With HSE06, we obtain for Al4GeSiAs4 (space group R3m, No. 160) (temperature: 300) a c-axis lattice thermal conductivity at room temperature from the Boltzmann transport equation with HSE06 of 59.08 W/(m K).